DFT results

We ran r²SCAN on tetradymite-type Sb2Te2Se [R-3m] and found that its net magnetic moment is 0.00 μB/formula unit.

We ran GGA-PBE on iron(III) oxyfluoride (FeOF) [Pmn21] and found that its net magnetic moment is 5.00 μB/formula unit.